DFT results

With PBEsol, we obtain for hexagonal GeO2 a unit cell volume (9 atoms) of 122.6 Å³.

With PBE0, we obtain for pyrite-type RhSe2 a unit cell volume (12 atoms) of 217.6 Å³.

Calculations on GaInP2 (P3m1) with PET-OMat-S+D3(BJ) (machine-learned potential) yield a unit cell volume of 182.8 Å³ and a number of formula units Z of 2.

With LDA, we obtain for OsK2O2Cl4 (I4/mmm) a unit cell volume (18 atoms) of 374.8 Å³.

With r2SCAN, we obtain for Y3SmO6 (Ia-3) a unit cell volume of 1222 Å³, a number of formula units Z of 8 and a volume per atom of 15.28 Å³.

Calculations on Mn4BaF12 (P4/mmm) with r2SCAN yield a unit cell volume (17 atoms) of 258.9 Å³ and a volume per atom of 15.23 Å³.

Calculations on CdLiSBr (P3m1) with PBEsol yield a unit cell volume of 99.73 Å³, a number of formula units Z of 1 and a volume per atom of 24.93 Å³.

With r2SCAN, we obtain for Ir5Ta4Sb5 (I-4) a unit cell volume of 590.2 Å³ and a number of formula units Z of 2.

Calculations on γ-LiBO2 with PBEsol yield a unit cell volume of 114.8 Å³ and a number of formula units Z of 4.

Calculations on Ru5Mo2W (Fmm2) with r2SCAN yield a unit cell volume of 458.2 Å³ and a number of atoms in the cell of 32.

With PBE, we obtain for chalcopyrite InCuTe2 a unit cell volume (Z = 4) of 500.7 Å³ and a volume per atom of 31.30 Å³.

Calculations on YSeCl (P2_1/m) with r2SCAN+D4 yield a unit cell volume of 179.0 Å³, a number of atoms in the cell of 6 and a volume per atom of 29.84 Å³.

With r2SCAN+rVV10, we obtain for CrCaF6 (R-3) a unit cell volume (hexagonal axes, Z = 3) of 320.1 Å³.

With MACE-MPA-0 (machine-learned potential), we obtain for BAl2N3 (Cm) a unit cell volume of 214.7 Å³ and a number of formula units Z of 4.

Calculations on Ag2SrTe2 (P-3m1) with vdW-DF3-opt2 yield a unit cell volume (5 atoms) of 144.5 Å³.

Calculations on TaRbCl6 (C2/c) with HSEsol yield a unit cell volume (32 atoms) of 897.0 Å³.